* B1 Co1 La1 N1 (P4/nmm, #129), (100)-oriented surface, slab thickness = 12.9 Å: PBEsol+DMFT electronic heat capacity coefficient γ 3.432 mJ/(mol K²)
* C1 Ca1 Ge1 Y2 (P4/mmm, #123): DFT (r2SCAN) energy above hull 86 meV/atom, cohesive energy 4.94 eV/atom, states at Fermi level 0.07 per eV per atom, unenhanced Sommerfeld coefficient 0.85 mJ/(mol K²), density 4.44 g/cm³
* Y2RhAuAl4 (Amm2): DFT (r2SCAN) energy above hull 48 meV/atom, cohesive energy 4.76 eV/atom, states at Fermi level 0.38 per eV per atom, unenhanced Sommerfeld coefficient 7.20 mJ/(mol K²), density 6.34 g/cm³, formation energy with spin-orbit coupling -0.835 eV/atom
* C1 Hf1 Ti2 (Cmmm, #65): DFT (PBEsol) lowest optical phonon at the zone centre (negative if imaginary) 145.8 cm⁻¹, mean linear thermal expansion coefficient at 300 K 5.773 10⁻⁶/K, mean Grüneisen parameter at 300 K 1.007, heat capacity at constant pressure at 300 K 85.00 J/(mol K), entropy at 298.15 K 99.88 J/(mol K)
* Y6Sc2Zn (P42/mnm): DFT (r2SCAN) energy above hull 100 meV/atom, cohesive energy 3.80 eV/atom, states at Fermi level 1.16 per eV per atom, unenhanced Sommerfeld coefficient 24.66 mJ/(mol K²), density 4.34 g/cm³
* AgZn2Al2 (R-3m): DFT (r2SCAN) energy above hull 27 meV/atom, cohesive energy 2.60 eV/atom, states at Fermi level 0.22 per eV per atom, unenhanced Sommerfeld coefficient 2.60 mJ/(mol K²), density 6.24 g/cm³
* Am2 Fr1 Li1 O4 (Cmcm, #63): DFT (r2SCAN) energy above hull 0.0 meV/atom, states at Fermi level 0.23 per eV per atom, unenhanced Sommerfeld coefficient 4.32 mJ/(mol K²), density 9.70 g/cm³, formation energy with spin-orbit coupling -2.642 eV/atom
* Pb2Bi2Te5 (P-3m1): r²SCAN+rVV10 energy above hull 68 meV/atom, cohesive energy 2.95 eV/atom, states at Fermi level 0.07 per eV per atom, unenhanced Sommerfeld coefficient 1.44 mJ/(mol K²), density 7.70 g/cm³, formation energy with spin-orbit coupling -0.250 eV/atom [experimental value: formation enthalpy = -225 kJ/mol, or -0.259 eV/atom; Pb2Bi2Te5 (Pb2Bi2Se5 type, P-3m1): density = 8.1 g/cm³ (film, from lattice parameters, electron diffraction)]
* Au2 Na1 Sb2 (C2/m, #12): r²SCAN+rVV10 energy above hull 30 meV/atom, cohesive energy 3.10 eV/atom, states at Fermi level 0.21 per eV per atom, unenhanced Sommerfeld coefficient 2.50 mJ/(mol K²), density 8.99 g/cm³, formation energy with spin-orbit coupling -0.228 eV/atom
* Ir1 Pt1 W2 (P4/mmm, #123): DFT (r2SCAN) lowest optical phonon at the zone centre (negative if imaginary) 89.05 cm⁻¹, mean linear thermal expansion coefficient at 300 K 6.327 10⁻⁶/K, thermal expansion coefficient across the c axis at 300 K 6.481 10⁻⁶/K, thermal expansion coefficient along the c axis at 300 K 6.020 10⁻⁶/K, mean Grüneisen parameter at 300 K 2.434, heat capacity at constant pressure at 300 K 98.52 J/(mol K)
* Al1 Fe3 Ga1 (R-3m, #166): PBEsol+DMFT electronic heat capacity coefficient γ 58.05 mJ/(mol K²)
* Cu1 In1 Mg1 Pd1 (F-43m, #216): DFT (r2SCAN) energy above hull 32 meV/atom, cohesive energy 3.43 eV/atom, states at Fermi level 0.29 per eV per atom, unenhanced Sommerfeld coefficient 2.68 mJ/(mol K²), density 7.93 g/cm³
* La4Ir (I41/amd): DFT (r2SCAN) energy above hull 0.0 meV/atom, cohesive energy 5.01 eV/atom, states at Fermi level 0.94 per eV per atom, unenhanced Sommerfeld coefficient 11.15 mJ/(mol K²), density 7.04 g/cm³, formation energy with spin-orbit coupling -0.429 eV/atom
* Al5 Pd3 Ru3 Sn1 (Cmm2, #35), +1% equibiaxial strain in (001): PBEsol+DMFT electronic heat capacity coefficient γ 6.16 mJ/(mol K²)
* Nb1 Pd2 Ti1 (Pmmm, #47): DFT (r2SCAN) energy above hull 80 meV/atom, cohesive energy 5.24 eV/atom, states at Fermi level 0.72 per eV per atom, unenhanced Sommerfeld coefficient 6.80 mJ/(mol K²), density 9.32 g/cm³
* O24 P6 S1 Sr10 (P-3, #147): DFT (r2SCAN) isochoric heat capacity (50 K) 168 J/(mol K), isochoric heat capacity (100 K) 385 J/(mol K), isochoric heat capacity (200 K) 607 J/(mol K), isochoric heat capacity (298 K) 730 J/(mol K), isochoric heat capacity (600 K) 910 J/(mol K), isochoric heat capacity (1000 K) 976 J/(mol K)
* Ag1 Al3 As2 Te2 (P-4m2, #115): r²SCAN, harmonic ratio of the lowest phonon gap's upper edge to its lower (1 if there is no gap) by r2SCAN 1.45, zero-point energy by r2SCAN 35.0 meV per atom, vibrational entropy at 298 K by r2SCAN 274.4 J/(mol K)
* Ca1 Co2 P2 (I4/mmm, #139): DFT (r2SCAN) isochoric heat capacity (50 K) 13.5 J/(mol K), isochoric heat capacity (100 K) 51.0 J/(mol K), isochoric heat capacity (200 K) 94.5 J/(mol K), isochoric heat capacity (298 K) 109.5 J/(mol K), isochoric heat capacity (600 K) 120.5 J/(mol K), isochoric heat capacity (1000 K) 123.0 J/(mol K)
* In4 La3 Mg7 (C2/m, #12): DFT (r2SCAN) energy above hull 10 meV/atom, cohesive energy 2.78 eV/atom, states at Fermi level 0.36 per eV per atom, unenhanced Sommerfeld coefficient 11.9 mJ/(mol K²), density 4.70 g/cm³
* LaSF (lanthanum fluorosulfide) (P63/mmc, #194): DFT (r2SCAN) vibrational entropy (50 K) 8.1 J/(mol K), vibrational entropy (100 K) 27.9 J/(mol K), vibrational entropy (200 K) 64.2 J/(mol K), vibrational entropy (298 K) 90.6 J/(mol K), vibrational entropy (600 K) 140.4 J/(mol K), vibrational entropy (1000 K) 177.9 J/(mol K)
* SrMg4In15 (P4/mmm): DFT (r2SCAN) energy above hull 40 meV/atom, cohesive energy 2.36 eV/atom, states at Fermi level 0.39 per eV per atom, unenhanced Sommerfeld coefficient 18.6 mJ/(mol K²), density 6.33 g/cm³
* Ru3 Ta1 (P-6m2, #187): DFT (r2SCAN) energy above hull 311 meV/atom, cohesive energy 6.67 eV/atom, states at Fermi level 0.95 per eV per atom, unenhanced Sommerfeld coefficient 8.96 mJ/(mol K²), density 13.73 g/cm³, formation energy with spin-orbit coupling 0.038 eV/atom
* Co6 La12 Pb1 (Im-3, #204): r²SCAN+DMFT at 600 K with a fixed double counting magnetic ions' share of the states at the poorer edge of the gap by DMFT, taken as 0 if there is no gap or a wide band sets it 0.00 %, electronic heat capacity coefficient by DMFT 19.6 mJ/(mol K²)
* La1 Zn3 (R-3m, #166): DFT (r2SCAN) energy above hull 51 meV/atom, cohesive energy 2.42 eV/atom, states at Fermi level 0.54 per eV per atom, unenhanced Sommerfeld coefficient 5.12 mJ/(mol K²), density 7.16 g/cm³